Within r²SCAN+D4, LuTeBr [Pmmn, #59] is found to have a formation energy from the elements of -1.77 eV atom⁻¹.
Ag₃RhNb₂S₆ [R-3m, #166] was studied in r²SCAN, where its formation energy from the elements equals -0.77 eV atom⁻¹.
Pb₂LuNbO₆ [R3, #146] was studied in r²SCAN, where its formation energy from the elements equals -2.52 eV atom⁻¹.
Within r²SCAN, Sr₂H₂Se [I4/mmm, #139] is found to have a formation energy from the elements of -1.30 eV atom⁻¹.
ilmenite-type ZnSiO3 [R-3] was studied in PBE, where its formation energy from the elements equals -2.11 eV atom⁻¹. Experiment gives ZnSiO3 (phase not stated) a formation enthalpy of -1260 kJ/mol (298 K).
BaMnRuAs2 [P4/nmm] was studied in r²SCAN, where its formation energy from the elements equals -0.90 eV atom⁻¹.
YbAg₂Si₂ [I4/mmm, #139] was studied in r²SCAN, where its formation energy from the elements equals -0.35 eV atom⁻¹.
OsSbS [P2₁/c, #14] was studied in vdW-DF3-opt2, where its formation energy from the elements equals -0.28 eV atom⁻¹.
Within SCAN, B2 TaMo is found to have a formation energy from the elements of -0.21 eV atom⁻¹.
FeNi₃Al₂Si₂ [P1, #1] was studied in r²SCAN, where its formation energy from the elements equals -0.50 eV atom⁻¹.
KB₅C [P4mm, #99] was studied in r²SCAN, where its formation energy from the elements equals -0.20 eV atom⁻¹.
LiHfRh₂ [Fm-3m, #225] was studied in PBEsol, where its formation energy from the elements equals -0.66 eV atom⁻¹.
Li₂MgSi [P-6m2, #187] was studied in r²SCAN, where its formation energy from the elements equals -0.25 eV atom⁻¹.
Within r²SCAN, HfMoB₄ [Immm, #71] is found to have a formation energy from the elements of -0.70 eV atom⁻¹.
Mg₂MnNi₂ [I4/mmm, #139] was studied in PBEsol, where its formation energy from the elements equals -0.03 eV atom⁻¹.
Within r²SCAN, NaTiVO5 [Cc] is found to have a formation energy from the elements of -2.81 eV atom⁻¹.
Within r²SCAN+rVV10, NbMoS₂Br₂ [Imm2, #44] is found to have a formation energy from the elements of -1.08 eV atom⁻¹.
Within PBEsol, Mg3Au [Pm-3m] is found to have a formation energy from the elements of -0.34 eV atom⁻¹.
Within r²SCAN, K2Pd3IrTe4 [P-4m2] is found to have a formation energy from the elements of -0.45 eV atom⁻¹.
NaLi₄F₅ [I4/m, #87] was studied in HSE06, where its formation energy from the elements equals -2.98 eV atom⁻¹.
rock-salt YP [Fm-3m, #225] was studied in r²SCAN+rVV10, where its formation energy from the elements equals -1.89 eV atom⁻¹. When it is measured, the formation enthalpy is -73.7 kcal/mol (NaCl type).
Within r²SCAN, Li₂CoAl₂Si [P-3m1, #164] is found to have a formation energy from the elements of -0.18 eV atom⁻¹.
Within r²SCAN, Ba3Er4O9 [P3] is found to have a formation energy from the elements of -3.44 eV atom⁻¹.
Y₃Pt₅Al₆ [Immm, #71] was studied in r²SCAN, where its formation energy from the elements equals -1.20 eV atom⁻¹.